1. MgCd4Te5 (I-4m2), -1% biaxial strain in the (001) plane: r²SCAN calculated VBM–CBM gap 1.46 eV
2. orthorhombic As1 Ge1 Ru2 (Pmc21): r²SCAN spectral reflectance R(λ) at 450 nm 46 %, spectral reflectance R(λ) at 550 nm 48 %, spectral reflectance R(λ) at 633 nm 49 %, spectral reflectance R(λ) at 650 nm 49 %